Computed values

formula & space group & system & theory & result \\
\hline
Te$_6$Ti$_5$ & R$\bar{3}$ & double counting: fixed, bands: r2scan, kelvin: 600 & r²SCAN+DMFT at 600 K with a fixed double counting & magnetic-ion PDOS normalized to the total DOS at the poorer DMFT gap edge (0 when the gap is absent or determined by a wide band) 0.00 %; electronic heat capacity coefficient by DMFT 51 mJ/(mol K²) \\
GdRbS$_2$ & R$\bar{3}$m & - & r²SCAN+rVV10 & heat capacity C$_v$ at 50 K 34.0 J/(mol K); heat capacity C$_v$ at 100 K 66.0 J/(mol K); heat capacity C$_v$ at 200 K 88.4 J/(mol K); heat capacity C$_v$ at 298 K 94.4 J/(mol K); heat capacity C$_v$ at 600 K 98.4 J/(mol K); heat capacity C$_v$ at 1000 K 99.2 J/(mol K) \\
O$_7$P$_2$V$_2$ & C2/c & element: V & harmonic phonons in HSE06 (as a correction to r²SCAN's, with PBEsol+U's Born charges) & first phononic band gap edge ratio ω$_{top}$/ω$_{bottom}$ from HSE06 (1 when there is no gap) 1.04; HSE06 zero-point energy 93.1 meV per atom; S$_{vib}$ (298 K, HSE06) 170 J/(mol K); heat capacity at 298 K in the harmonic approximation (HSE06) 178 J/(mol K); average vibrational frequency of V (HSE06) 231 cm⁻¹; V mean force constant ⟨F⟩ from HSE06 187 N/m \\
CoLa$_6$Pd$_2$Pt & P2$_1$/c & - & r2SCAN meta-GGA & hull distance 69 meV per atom; cohesive energy (E$_{coh}$) 4.79 eV atom⁻¹; DOS at the Fermi level 0.89 per eV per atom; bare linear specific-heat coefficient γ$_b$ 20.9 mJ/(mol K²); mass density 7.35 g/cm^3; energy of formation including the spin-orbit interaction -0.560 eV atom⁻¹ \\
Na$_2$RhSbSe$_4$ & P2/m & (1+1) SL & PBEsol+DMFT & electronic specific-heat coefficient γ 0.656 mJ/(mol K²) \\
Ca$_2$Zn$_{17}$ & R$\bar{3}$m & - & r2SCAN meta-GGA & hull distance 14 meV per atom; cohesive energy (E$_{coh}$) 1.74 eV atom⁻¹; DOS at the Fermi level 0.31 per eV per atom; bare linear specific-heat coefficient γ$_b$ 14.1 mJ/(mol K²); mass density 6.59 g/cm^3 \\
CaF$_6$Mn$_2$ & P4$_2$/mnm & - & r²SCAN+U & heat capacity C$_v$ at 50 K 41.4 J/(mol K); heat capacity C$_v$ at 100 K 102.6 J/(mol K); heat capacity C$_v$ at 200 K 171.9 J/(mol K); heat capacity C$_v$ at 298 K 197.1 J/(mol K); heat capacity C$_v$ at 600 K 216.9 J/(mol K); heat capacity C$_v$ at 1000 K 221.4 J/(mol K) \\
CuIn4SnS8 & R3m & - & r2SCAN meta-GGA & vib. entropy (50 K) 59 J/(mol K); vib. entropy (100 K) 165 J/(mol K); vib. entropy (200 K) 344 J/(mol K); vib. entropy (298 K) 469 J/(mol K); vib. entropy (600 K) 703 J/(mol K); vib. entropy (1000 K) 879 J/(mol K) \\
EuF$_7$Sn & P2$_1$ & - & r2SCAN meta-GGA & heat capacity C$_v$ at 50 K 46.8 J/(mol K); heat capacity C$_v$ at 100 K 105.3 J/(mol K); heat capacity C$_v$ at 200 K 164.7 J/(mol K); heat capacity C$_v$ at 298 K 190.8 J/(mol K); heat capacity C$_v$ at 600 K 214.2 J/(mol K); heat capacity C$_v$ at 1000 K 220.5 J/(mol K) \\
Al$_3$Hf$_2$Ti$_2$ & P6/mmm & - & PBEsol+DMFT & electronic specific-heat coefficient γ 9.751 mJ/(mol K²) \\
AlBCr & P2/m & - & PBEsol+DMFT & electronic specific-heat coefficient γ 5.304 mJ/(mol K²) \\
BiGa$_2$Se$_4$ & P4/nnc & - & r²SCAN+rVV10, harmonic & highest phonon frequency from r2SCAN with van der Waals corrections 296 cm⁻¹; r2SCAN vibrational entropy at 298 K 272.3 J/(mol K); softest unstable phonon frequency calculated with the r2SCAN functional (negative, or 0 if there is none) 0 cm⁻¹ \\